Simulation summary

When Bi1 In1 S2 in C2/c, No. 15 is calculated with r²SCAN + SOC (remark: The undoped crystal's own electrons and holes change the coefficient by 10 μV/K or more up to 10²¹ per cm³ at 300 K, up to 10²¹ at 600 K and up to 10²¹ at 900 K, and the second set's often at heavier doping and lower temperature too. Those values, of which some even have their sign reversed, hang on the overlap, and on giving electrons and holes the same relaxation time. r2SCAN can close a real gap. HSE06 gives these bands no gap), the S (undoped, 600 K) is -3 uV/K and the S (undoped, 900 K) is -6 uV/K.

We ran r2SCAN on Ca2Pt6As in C2/m and found that its 46 component of the elastic stiffness tensor in Voigt notation is -2.3 GPa.

We ran rev-vdW-DF2 on VSb2S6 in R3 and found that its ΔH$_f$ is -0.4 eV per atom.

When Lu at the Y position in N2 Ta1 Y1 in R$\bar{3}$m, No. 166 (site fraction 1/7) is calculated with WC, the mean density of states in a window of roughly ±0.4 eV centred on E$_F$ is 0.332 states/eV per atom.